Calculated properties

| compound | space group | system | method | remark | result |
|---|---|---|---|---|---|
| YAgGa6 | P4/mmm | - | r2SCAN meta-GGA | - | formation energy per atom -0.25 eV atom⁻¹ |
| MgZr₂Co₂ | Immm | - | r2SCAN meta-GGA | - | plasma frequency ωp 3.12 eV; r.m.s. Fermi speed 3.36 ×10⁵ m/s; bulk resistivity × electron mean free path 18.2 ×10⁻¹⁶ Ω m²; lowest Drude plasma frequency 2.43 eV; maximum Drude plasma frequency 3.69 eV; product of bulk resistivity and mean free path (ρ0λ) along the optimal axis 13.9 ×10⁻¹⁶ Ω m² |
| CuAuO2 | C2/m | - | r2SCAN meta-GGA | - | abs. cross section per particle volume (small sphere in water, 400–700 nm) 21 μm²/μm³; abs. cross section per particle volume (small sphere in water, 700–1350 nm) 6.4 μm²/μm³ |
| Pt2Mo-type MoNi₂ | Immm | - | r2SCAN meta-GGA | - | bulk modulus B0 257 GPa |
| KHgI₃ (potassium triiodomercurate) | Pna2₁ | - | r2SCAN+rVV10 | - | mean vibrational wavenumber of the K sublattice 93 cm⁻¹; mean vibrational wavenumber of the Hg sublattice 58 cm⁻¹; mean vibrational wavenumber of the I sublattice 68 cm⁻¹ |
| Cu2Al3 | P-3m1 | - | HSE06 hybrid DFT | - | formation energy per atom -0.17 eV atom⁻¹ |
| C₉H₂₁CuIN₃ | P1̄ | - | r2SCAN+rVV10 | - | Vzz at the Cu nucleus 10.0 ×10²¹ V/m²; asymmetry parameter η of the Cu EFG tensor 0.93; size of the Cu NMR quadrupolar coupling CQ 53.4 MHz; highest pure quadrupole resonance frequency of copper 30.3 MHz; Vzz at the I nucleus 37.0 ×10²¹ V/m²; asymmetry parameter η of the I EFG tensor 0.03 |
| BaSr₂MgSi₂O₈ | P3̄m1 | barium-site vacancy | r2SCAN with HSE06 band edges | further charges may be stable | (−/2−) thermodynamic transition level above the valence band edge 1.71 eV; (−/2−) thermodynamic transition level below the conduction band edge 4.95 eV |
| Zr2CS MAX phase | P63/mmc | neutral C vacancy, C-rich | r2SCAN meta-GGA | - | defect formation enthalpy ΔHf 3.34 eV |
| CsTbSiS₄ | P2₁2₁2₁ | temperature: 300 K | r2SCAN+rVV10 | - | median speed of the phonons responsible for heat conduction along the hardest heat-flow direction 1.1 km s⁻¹; median heat-carrier lifetime in the least thermally conductive direction 14 ps |
| Ti₂PtAu | P4/mmm | - | r2SCAN meta-GGA | - | Vzz at the Ti nucleus 1.55 ×10²¹ V/m²; asymmetry parameter η of the Ti EFG tensor 0.00; size of the Ti NMR quadrupolar coupling CQ 9.23 MHz; highest pure quadrupole resonance frequency of titanium 1.98 MHz |
| a-La₀.₉Lu₀.₁O₁.₅/GaN interface | - | - | r2SCAN with hybrid band edges | a learned potential made the glass; this method failed a lab check: barrier for electrons | CBO (La₀.₉Lu₀.₁O₁.₅ − GaN) 1.829 eV |
| Sb₂Te | Cmcm | - | PBEsol + spin-orbit coupling | - | phonon energy at 50% accumulation of the 77 K electrical resistivity 9.5 meV |
| CrGe₂P₆ | P1̄ | non-spin-polarized | r2SCAN+rVV10 | - | V/N 16.4 Å^3/atom |
| Ca₂IrZn₃ | R3̄m | - | r2SCAN meta-GGA | - | plasma frequency ωp 4.36 eV; r.m.s. Fermi speed 4.75 ×10⁵ m/s; bulk resistivity × electron mean free path 13.0 ×10⁻¹⁶ Ω m²; lowest Drude plasma frequency 4.18 eV; maximum Drude plasma frequency 4.44 eV; product of bulk resistivity and mean free path (ρ0λ) along the optimal axis 12.5 ×10⁻¹⁶ Ω m² |
| TlHgFCl₂ | P2₁/m | - | r2SCAN+rVV10 | - | harmonic average of the effective mass of holes over crystal directions 1.546 m_0 |
| Rb5H3Cl2 | C2/m | - | r2SCAN+rVV10 | - | energy above hull (E_hull) 21 meV/atom; cohesion energy 2.44 eV atom⁻¹; density ρ 2.79 g/cm³ |
| LaZnSb | P3m1 | - | r2SCAN+rVV10 | - | average volume of lanthanum atoms by Bader partitioning 24.1 Å3; average volume of zinc atoms by Bader partitioning 20.1 Å3; average volume of antimony atoms by Bader partitioning 34.3 Å3 |
| vacancy-ordered double perovskite cesium hexaiodostannate | - | - | r2SCAN + spin-orbit coupling | The undoped crystal's own electrons and holes change the coefficient by 10 μV/K or more up to 10¹⁸ per cm³ at 300 K, up to 10¹⁹ at 600 K and up to 10²⁰ at 900 K, and the second set's often at heavier doping and lower temperature too. Those values, of which some even have their sign reversed, hang on the gap, and on giving electrons and holes the same relaxation time. r2SCAN usually makes a gap too narrow. HSE06 gives these bands a gap of 0.64 eV | Seebeck coefficient S of the undoped material at 300 K -195 uV/K; Seebeck coefficient S of the undoped material at 600 K -115 uV/K; Seebeck coefficient S of the undoped material at 900 K -96 uV/K |
| Ca₂GaTaO₆ | P2₁/c | - | HSE06 hybrid DFT | - | theoretical bandgap energy 6.07 eV |
| CaPtO₃(110) [Cmcm] covered by CuI(110) [F4̄3m] | - | - | r2SCAN+rVV10 | - | ideal work of separation (W_sep) 0.895 J/m^2; shortest film–substrate distance 1.84 Å; interface dipole Δ -0.0777 eV |
| Ba₂InSbP | P2₁/m | - | r2SCAN+rVV10 | - | bulk modulus B0 30 GPa |
| ThTe₂ (thorium ditelluride) | Immm | - | r2SCAN+rVV10 | - | magnetic moment 0.00 μ_B/atom |
| Cu₃O₄ | Ibam | - | r2SCAN meta-GGA | - | average volume of copper atoms by Bader partitioning 8.9 Å3; average volume of oxygen atoms by Bader partitioning 12.1 Å3 |